Within PET-OMat-S (machine-learned potential), WMn2Pt in P4/mmm is found to have a conventional cell volume of 54.72 Å³ and a number of formula units Z of 1.
gray As in No. 166 was studied in MACE-MPA-0+D3(BJ) (machine-learned potential), where its conventional cell volume (hexagonal axes) equals 130.4 Å³ and its number of atoms in the cell equals 6.
Within CHGNet 0.3.0 (machine-learned potential), RhV in No. 123 (remark: doubtful: it relaxed to a cell whose proportions differ from the given one's by over 8%) is found to have a conventional cell volume of 27.60 Å³ and a number of atoms in the cell of 2.
Within r2SCAN+rVV10, In2Se5 in No. 12 is found to have a conventional cell volume of 1550 Å³ and a number of formula units Z of 8.
Within r2SCAN+rVV10, Ag2PaF7 in C2/c is found to have a conventional cell volume of 525.6 Å³, a number of formula units Z of 4 and a volume per atom of 13.14 Å³.
BaRaTe2 in No. 166 was studied in HSEsol, where its conventional cell volume (hexagonal axes, Z = 3) equals 528.2 Å³ and its volume per atom equals 44.02 Å³.
Within r2SCAN, As3Mg2Sb in No. 5 is found to have a conventional cell volume of 309.2 Å³ and a number of formula units Z of 2.
Within r2SCAN+SOC, W3Mo5 in C2 is found to have a conventional cell volume of 252.0 Å³, a number of formula units Z of 2 and a volume per atom of 15.75 Å³.